{"compound": "Cu2GaBS4", "space_group": "I-4", "system": "+3% uniaxial strain along [100]", "method": "PBEsol", "remark": "without LO-TO splitting", "highest optical phonon frequency at Γ [cm⁻¹]": 609}